DFT results

Compound  Space group  System  Functional  Result  expt.
Cu2STe  P-4m2  +2.4% biaxial strain in the (100) plane  GGA-PBEsol  intrinsic resistivity at 300 K 27.6 μΩ cm  -
tetragonal CsMg4PAs2  P4/mmm  -  MACE-MPA-0 (machine-learned potential)  lowest zone-centre optic mode frequency (negative when imaginary) 29.16 cm^-1  -
orthorhombic Ba2In3Ge  Pmm2  -  r²SCAN  Ba 5d PDOS at E_F (states/eV/Ba atom) 0.57; In 5s PDOS at E_F (states/eV/In atom) 0.015; In 5p PDOS at E_F (states/eV/In atom) 0.31; Ge 4s PDOS at E_F (states/eV/Ge atom) 0.023; Ge 4p PDOS at E_F (states/eV/Ge atom) 0.19  -
hexagonal Nb3AlC2  P63/mmc  neutral Va_Al, Al-rich  r²SCAN  formation energy without structural relaxation 3.26 eV; change in total magnetization 0.0 Bohr magnetons  -
monoclinic Eu(HF)(BF4)2F  P21/m  -  r²SCAN  minimum hydrogen–fluorine bond distance d_min 0.96 Å; minimum boron–fluorine bond distance d_min 1.35 Å; minimum europium–fluorine bond distance d_min 2.20 Å  -
orthorhombic Er3Ag3Ga8  Immm  -  r²SCAN  electron occupation of the 5d subshell per erbium atom 2.2; band center ε_5d − E_F of occupied Er states -2.96 eV; electron occupation of the 4d subshell per silver atom 9.7; band center ε_4d − E_F of occupied Ag states -5.74 eV; electron occupation of the 4s subshell per gallium atom 1.0; band center ε_4s − E_F of occupied Ga states -7.39 eV  -
orthorhombic cobaltous carbonate  Pnma  -  r2SCAN+U  Néel temperature 39 K; magnetic ordering temperature in the mean-field approximation 60 K; Θ_CW -52 K; spin-wave bandwidth 11 meV; maximum spin-wave velocity 5.6 km/s; minimum spin-wave velocity 2.1 km/s  CoCO3 (R-3c): Néel temperature 18 K, Curie-Weiss temperature -52 K
tetragonal La8AsP3Sb4  I4/mmm  -  HSE06  lowest zone-centre optic mode frequency (negative when imaginary) 47.12 cm^-1  -
orthorhombic KCuZrSe3  Cmcm  Se_i, in the growth that favours it most  r2SCAN with HSE06 band edges  defect formation energy at mid-gap 1.54 eV  -
trigonal lithium hexafluoromolybdate(IV)  P312  -1.5% biaxial strain in the (0001) plane, other dimensions held  LDA  net magnetization 0.22 μB/atom  -
rhombohedral CoW3(PO4)6  R3  -  r2SCAN+U  cobalt site moment 2.65 Bohr magnetons  -
hexagonal KAs4O6I  P6/mmm  conduction electrons  HSE06 with spin–orbit coupling  (PF/τ)_max (300 K) 9.6 ×10¹⁰ W/(m K² s); (PF/τ)_max (600 K) 29 ×10¹⁰ W/(m K² s); (PF/τ)_max (900 K) 53 ×10¹⁰ W/(m K² s)  -